{"formula": "Ca4SbB3O10", "sg": "Cm", "xc": "GGA-PBE", "volume of the conventional unit cell [Å³]": 472.4, "number of atoms in the cell": 36}